Simulation summary

SrPtAl₃ in #107 by BLYP → formation energy -0.87 eV/atom
NaYRuH₆ in #216, at 600 K by r²SCAN → median speed (heat carriers) 3.0 km/s
CaAg12 in I4/mmm by r²SCAN → states at the Fermi level per eV per atom of its element (Ca 3d) 0.39, states at the Fermi level per eV per atom of its element (Ag 4d) 0.040
C₈H₅ClIN₃ in #33 by r2SCAN+rVV10 → energy above hull 386 meV/atom, cohesive energy 4.93 eV/atom, density 2.18 g/cm³, formation energy with spin-orbit coupling 0.104 eV/atom
Mg₂TeO₅ in #15, valence-band holes by r2SCAN+SOC → Seebeck coefficient at 600 K (doping 1e+18 per cm³) 784 μV/K, Seebeck coefficient at 600 K (doping 1e+19 per cm³) 586 μV/K, Seebeck coefficient at 600 K (doping 1e+20 per cm³) 388 μV/K, Seebeck coefficient at 600 K (doping 1e+21 per cm³) 195 μV/K
layered perovskite Sr₂MoO₄ in #139 by PBEsol+DMFT → largest lasting moment of a d shell in the paramagnet 0.846 μB, largest instantaneous moment of a d shell 1.846 μB, mass enhancement of the quasiparticles 2.000
CaCN₂(112̄0) [R3̄m]/InOF(111) [Fddd] by r2SCAN+rVV10 → work of separation 1.47 J/m², shortest distance across 2.11 Å, interface dipole -2.00 eV
Y₂RhIrB₂N₂ in #115 by r²SCAN → field gradient Vzz (Y) -12.2 ×10²¹ V/m², field gradient's asymmetry (Y) 0.04, field gradient Vzz (Rh) 18.3 ×10²¹ V/m², field gradient's asymmetry (Rh) 0.00, field gradient's asymmetry (B) 0.25